* La3NOS2 (No. 12), sheared by +0.75% between the [100] and [010] axes: SevenNet-l3i5+D3(BJ) (machine-learned potential) energy relative to the unstrained cell 0.126 meV/atom, shear stress 0.247 GPa
* CaAl2S4 (calcium aluminum sulfide) (No. 166), sheared by +4.5% between the [1-100] and [0001] axes: vdW-DF3-opt2 energy relative to the unstrained cell 2.126 meV/atom, shear stress 0.696 GPa
* Rh-Co-Pt-Al compound Rh2CoPtAl4 (No. 166), (0001)-plane biaxial strain: +2%, cell clamped out of plane: DFT (r2SCAN) (remark: doubtful) energy relative to the unstrained cell 14.81 meV/atom, mean in-plane stress, positive in tension 8.539 GPa
* LaNi3Cu2 (P6/mmm), -2.4% biaxial strain in the (0001) plane: PET-OMat-S (machine-learned potential) energy relative to the unstrained cell 12.37 meV/atom, mean in-plane stress, positive in tension -5.875 GPa
* GaAlPSb (Pmm2), +3% biaxial strain in the (010) plane: MS0 energy relative to the unstrained cell 23.15 meV/atom, mean in-plane stress, positive in tension 4.180 GPa
* ordered Sn0.25Ge0.75 (No. 160), ε_biax = -0.5% in the (0001) plane: SevenNet-l3i5 (machine-learned potential) energy relative to the unstrained cell 0.345 meV/atom, mean in-plane stress, positive in tension -0.422 GPa
* TiO2-II (Pbcn), -1% biaxial strain in the (001) plane: MACE-MPA-0 (machine-learned potential) energy relative to the unstrained cell 2.041 meV/atom, mean in-plane stress, positive in tension -3.147 GPa
* ordered In0.75Ga0.25Te0.25Se0.5S0.25 (No. 10), sheared by +0.75% between the [100] and [010] axes: rev-vdW-DF2 energy relative to the unstrained cell 0.110 meV/atom, shear stress 0.161 GPa
* BC8 Si, (111)-plane biaxial strain: +1%, cell clamped out of plane: LAK energy relative to the unstrained cell 2.541 meV/atom, mean in-plane stress, positive in tension 2.212 GPa
* MgSiO3 post-perovskite (Cmcm), +1% uniaxial strain along [010]: rigid-ion Morse (force field) energy relative to the unstrained cell 0.933 meV/atom, uniaxial stress, positive in tension 3.403 GPa
* Zr3S2Se4 (No. 164), ε_biax = -1% in the (0001) plane: GFN1-xTB (tight binding) (remark: doubtful: it relaxed to a cell whose proportions differ from the given one's by over 8%) energy relative to the unstrained cell 1.460 meV/atom, mean in-plane stress, positive in tension -1.026 GPa
* CaMg2Bi2 (P-3m1), -1.5% biaxial strain in the (0001) plane: vdW-DF3-opt2 energy relative to the unstrained cell 3.722 meV/atom, mean in-plane stress, positive in tension -1.356 GPa
* SiSb4Te7 (No. 164), (0001)-plane biaxial strain: +2.4%, cell clamped out of plane: r²SCAN+rVV10 energy relative to the unstrained cell 10.77 meV/atom, mean in-plane stress, positive in tension 2.187 GPa
* ordered HgS0.25Te0.75 (No. 215), (001)-plane biaxial strain: +1.5%, cell clamped out of plane: SevenNet-l3i5+D3(BJ) (machine-learned potential) energy relative to the unstrained cell 3.734 meV/atom, mean in-plane stress, positive in tension 1.173 GPa
* K2ZnGeCl6 (No. 146), ε_biax = +3% in the (10-10) plane: DFT (r2SCAN) energy relative to the unstrained cell 1.357 meV/atom, mean in-plane stress, positive in tension 0.251 GPa
* CdZn5S4Se2 (P3m1), +4.5% shear strain between [0001] and [11-20]: DFT (r2SCAN) energy relative to the unstrained cell 3.230 meV/atom, shear stress 1.066 GPa
* CsAcSeTe (No. 160), uniaxial strain ε = -1.6% along [0001]: r²SCAN+D3(BJ)-ATM energy relative to the unstrained cell 1.185 meV/atom, uniaxial stress, positive in tension -0.558 GPa
* Cs2FeBrF6 (No. 139), uniaxial strain ε = +1.2% along [110]: MACE-MPA-0 (machine-learned potential) energy relative to the unstrained cell 0.288 meV/atom, uniaxial stress, positive in tension 0.373 GPa
* rhombohedral Al4C3 (No. 166), uniaxial strain ε = +2% along [11-20]: DFT (r2SCAN) energy relative to the unstrained cell 4.115 meV/atom, uniaxial stress, positive in tension 5.758 GPa
* Ba3Mg2Cu2As4 (P-3m1), +2% uniaxial strain along [11-20], other dimensions held: DFT (r2SCAN) energy relative to the unstrained cell 3.114 meV/atom, uniaxial stress, positive in tension 1.984 GPa
* Cd3HgSTe3 (P3m1), -0.5% uniaxial strain along [11-20]: DFT (PBEsol) energy relative to the unstrained cell 0.062 meV/atom, uniaxial stress, positive in tension -0.145 GPa
* LaCu2BiO2Se2 (P4mm), +1% biaxial strain in the (100) plane: DFT (r2SCAN) energy relative to the unstrained cell 1.629 meV/atom, mean in-plane stress, positive in tension 1.449 GPa
* CsCl-type CoGa, (111)-plane biaxial strain: +1.5%, cell clamped out of plane: PET-OMat-S (machine-learned potential) energy relative to the unstrained cell 6.509 meV/atom, mean in-plane stress, positive in tension 5.568 GPa
* In4Al3NAs6 (No. 160), (0001)-plane biaxial strain: +4.5%, cell clamped out of plane: DFT (PBEsol) energy relative to the unstrained cell 42.47 meV/atom, mean in-plane stress, positive in tension 5.764 GPa